Simulation summary

At the the study of adsorption in HSE06+D4 (starting from r2SCAN's structures) level, a (001)-oriented surface of tetragonal MgV₄Ru₅ [P4/mmm] shows an adsorption energy of O by HSE06+D4 of -1.43 eV. At the r²SCAN level, rhombohedral Ca₂Pd₃Sb [R3̄m] shows a states at the Fermi level per eV per atom of its element (Ca 3d) of 0.36, a states at the Fermi level per eV per atom of its element (Pd 4d) of 0.17, a states at the Fermi level per eV per atom of its element (Sb 5s) of 0.070 and a states at the Fermi level per eV per atom of its element (Sb 5p) of 0.28. According to r²SCAN, orthorhombic ScRuPtZn [Pmmm] has an absorption of a small sphere in water (400 to 700 nm) of 12 μm²/μm³ and an absorption of a small sphere in water (700 to 1350 nm) of 5.7 μm²/μm³. At the PBEsol level, tetragonal Pt₂CuIn [P4/mmm] shows a lowest optical phonon at the zone centre (negative if imaginary) of 98.08 cm⁻¹. According to HSE06, hexagonal La₃CuSnS₇ [P6₃] has a bulk modulus of 58 GPa. According to r2SCAN+rVV10, orthorhombic Rb₂Ag₂VTe₄ [C222] has a field gradient Vzz (Rb) of -1.67 ×10²¹ V/m², a field gradient's asymmetry (Rb) of 0.91, a quadrupole coupling size (Rb) of 5.39 MHz, a highest NQR line (Rb) of 3.04 MHz, a field gradient Vzz (V) of 3.53 ×10²¹ V/m² and a field gradient's asymmetry (V) of 0.17. According to HISS, cubic Hf₃Rh [Fm3̄m] (in the Nb₃Rh lattice) has a lowest optical phonon at the zone centre (negative if imaginary) of 131.2 cm⁻¹. According to r²SCAN, cubic perovskite CsMgF₃ has a magnetic moment of 0.00 μB per atom. According to HSE06, tetragonal TlLaW₂O₈ [I4̄] has a theoretical band gap of 3.63 eV. At the r²SCAN level, monoclinic SrCaSn [P2₁/m] shows a gap slope with pressure of -38.4 meV/GPa, a theoretical gap slope with log volume of 1.24 eV, a theoretical least direct gap slope with log volume of 1.24 eV and a hydrostatic bulk modulus of 32.2 GPa. At the r2SCAN with HSE06 band edges level, O-site Cl in orthorhombic HfSnO₄ [Cmmm] (4i, frac. coords. 0 0.31 0, growth conditions minimizing the defect's E_form) (remark: further charges may be stable) shows a formation energy with Fermi level at valence band top (charge +1) of -0.29 eV and a formation energy with Fermi level at valence band top (charge -1) of 8.21 eV. According to r²SCAN, monoclinic Cu₂B₂Se₃S [C2] has a hole mass (at 20° from the normal to the ab plane) of 0.24 m_e, a hole mass (along b) of 0.61 m_e and a hole mass (at 20° from a) of 2.7 m_e. At the r2SCAN+U level, triclinic K₂HgPu₃O₁₂ [P1̄] shows a nearest neighbours (Pu–O) of 1.76 Å, a nearest neighbours (Hg–O) of 2.01 Å and a nearest neighbours (K–O) of 2.69 Å. According to r²SCAN, InGaP₂(110) covered by NiAs has an interface energy of 0.73 J/m². At the r2SCAN+rVV10 with HSE06 band edges level, an Im3̄m W(100)/F4̄3m BAs(100) stack, lattice match 3 (remark: this method failed a lab check: a barrier's change between two metals on one substrate) shows an electron barrier of 1.25 eV and a hole barrier of 0.500 eV. At the r²SCAN level, orthorhombic Mg₃Ni₂Si₃ [Cmcm] shows an interband ε2 (3 eV) of 16 and an interband ε2 (5 eV) of 7.4. At the r²SCAN level, the neutral Zr vacancy in tetragonal Zr₂RuGa₈ [P4/mmm] (44-atom supercell) shows a density of states within about 0.4 eV of the Fermi level of 0.339 states/eV per atom. At the r²SCAN level, tetragonal Nb₂MoRh₉ [P4/mmm] shows an electrons per atom (filled shells, Nb 4d) of 4.0, a band centre from the Fermi level (filled shells, Nb 4d) of -3.39 eV, an electrons per atom (filled shells, Mo 4d) of 5.0, a band centre from the Fermi level (filled shells, Mo 4d) of -3.50 eV, an electrons per atom (filled shells, Rh 4d) of 8.2 and a band centre from the Fermi level (filled shells, Rh 4d) of -3.20 eV. At the HSE06 level, I4̄2d ZnSnAs₂(110) on P4̄m2 InGaAs₂(100) [zincblende (110)] (remark: not checked against measurements) shows a valence offset (film less substrate) of 0.01 eV and a conduction offset (film less substrate) of 0.08 eV. According to r2SCAN+U+rVV10, NaTl2MnBr6 [P-1] has an electron density of states mass of 2.9 m_e, an effective density of conduction states at 300 K of 1.3e+20 per cm³, a distance to the next conduction band of its spin of 3.55 eV, a distance to the conduction bottom of the other spin of 2.81 eV, a hole mass of 2.3 m_e and a hole density of states mass of 4.1 m_e. At the r²SCAN level, the neutral As vacancy (site 1 of 4) in triclinic InGa₆As₄Sb₃ [P1] (vs. pure elements, 28 atoms/cell) (remark: doubtful) shows a formation energy of 3.30 eV. According to r²SCAN, trigonal YAlWO₆ [P3̄1c] has a gap slope with pressure of 9.4 meV/GPa, a theoretical gap slope with log volume of -1.56 eV, a theoretical least direct gap slope with log volume of -1.68 eV and a hydrostatic bulk modulus of 166 GPa. At the r2SCAN shifted to the HSE06 gap level, Sr2Ca2P2O [I4/mmm] shows a theoretical onset above band gap of 0.02 eV, an onset of direct absorption at 10 per μm of 3.06 eV, a direct absorption at 589 nm of 3.8 per μm and an efficiency of an ideal solar cell 0.5 μm thick by direct absorption of 24.3 %. According to LDA, rhombohedral SnIn₆Te₁₀ [R3̄m] has a density of states within about 0.4 eV of the Fermi level of 0.401 states/eV per atom.